Calculated properties

Compound & Space group & Method & Result \\
\hline
YBiOS2 & Ima2 & DFT (PBEsol) & cell volume V (Z = 4) 400.9 Å³ \\
Sr$_{3}$Sn$_{5}$O$_{12}$ & Ia-3d, #230 & DFT (r2SCAN) & cell volume V (160 atoms) 2410 Å³ \\
Cd2SSe & P-4m2 & Stillinger-Weber (force field) & cell volume V 104.9 Å³; number of atoms in the cell 4 \\
K3TaSe3Te & Cmc21 & PET-OMat-S (machine-learned potential) & cell volume V (Z = 4) 1151 Å³; volume per atom 35.97 Å³ \\